Computed values

NaCl-type LuSe | r2SCAN meta-GGA | elastic modulus c11 230 GPa | elastic modulus c12 24.8 GPa | elastic modulus c44 10.9 GPa
CaFe2Si2 (space group I4/mmm), at 2 GPa | DFT-LDA | net magnetization 0.48 μ_B/atom